formula & symmetry & theory & result \\
\hline
C1 Si1 & Cmmm & rev-vdW-DF2 & volume of the conventional unit cell 116.7 Å³; number of atoms in the cell 8 \\
Fe1 Ge2 O16 Ta1 Ti4 & C2/m & r²SCAN+U & volume of the unit cell 496.3 Å³; number of atoms in the cell 48; volume per atom 10.34 Å³ \\